DFT results

## OsCd2H6 (space group Fm-3m)
r2SCAN shifted to the HSE06 gap results
n_∞: 2.45
high-frequency relative permittivity: 6.01
real refractive index (589 nm): 2.55
V-number: 20
photon energy hν at the 1 per micron onset of direct absorption: 4.08 eV
calculated absorption onset relative to the band gap: 0.41 eV

## PbTi3O7 (100) [P21/m]/GeTe (11-20) [R3m] stack
r2SCAN+rVV10 with HSE06 band edges results
hole barrier from PbTi3O7 into GeTe: -2.69 eV
electron barrier from GeTe into PbTi3O7: -0.107 eV

## Hf6Co2N (space group P21/c)
r2SCAN meta-GGA results
zz component of the Co electric-field-gradient tensor in its principal axis system: 5.97 ×10²¹ V/m²
η of the EFG at Co: 0.55
magnitude of C_Q(Co): 60.6 MHz
highest Co NQR frequency: 12.6 MHz
zz component of the N electric-field-gradient tensor in its principal axis system: -1.02 ×10²¹ V/m²
η of the EFG at N: 0.53

## Ba2CuGa3Ge4 (space group P-4m2)
r2SCAN meta-GGA results
first-neighbor distance r(Ga–Ge): 2.58 Å
first-neighbor distance r(Cu–Ge): 2.63 Å
first-neighbor distance r(Ba–Cu): 3.40 Å

## Fr3RbAu4 (space group Pmmm)
HSE06 hybrid DFT results
remark: without LO-TO splitting
ω_max(Γ): 66 cm^-1

## Cu3Zn4Al (space group C2/m)
r2SCAN meta-GGA results
formation enthalpy: -0.1 eV/atom

## BeZn3Te2S2 (space group C2)
BLYP results
remark: doubtful: it includes the strain energy of another functional's geometry
ΔE_mix vs. I-42m BeZn3Te4 and I-42m BeZn3S4: 47.08 meV atom⁻¹

## NbTe3 (space group Cmcm)
r2SCAN+rVV10 results
atomic volume: 28 Å³/atom

## cubic SrMoO3 (space group Pm-3m), (210) surface, ending in half a plane of SrO over MoO2
r2SCAN meta-GGA results
m_loc of the uppermost Mo sites: 0.38 Bohr magnetons

## Sc3NbSn2C2 (space group P3m1)
r2SCAN meta-GGA results
first-neighbor distance r(Nb–C): 2.23 Å
first-neighbor distance r(Sc–C): 2.26 Å
first-neighbor distance r(Nb–Sn): 2.99 Å
first-neighbor distance r(Sc–Sn): 3.12 Å

## CuMg14MnO16 (space group Pmmm)
r2SCAN+U results
K_0: 169 GPa

## TmLa2O4I (space group P4/mmm)
HSEsol results
magnetic moment per atom: 0.2 Bohr magnetons per atom

## alpha-Si3N4, conduction electrons
HSE06 + SOC results
peak thermoelectric power factor per relaxation time at 300 K: 7.1 ×10¹⁰ W/(m K² s)
peak thermoelectric power factor per relaxation time at 600 K: 21 ×10¹⁰ W/(m K² s)
peak thermoelectric power factor per relaxation time at 900 K: 36 ×10¹⁰ W/(m K² s)

## Y2O (space group I41/amd)
DFT-LDA results
DOS near E_F (about ±0.2 eV): 0.711 states/eV per atom

## TaNb2Ir (space group Ama2)
r2SCAN meta-GGA results
volume-normalized absorption cross section of a small nanosphere in water (400–700 nm): 9.3 μm²/μm³
volume-normalized absorption cross section of a small nanosphere in water (700–1350 nm): 3.0 μm²/μm³

## La6C2NCl3 (space group C2/m)
r2SCAN meta-GGA results
interband ε_2 averaged over 800–2500 nm: 13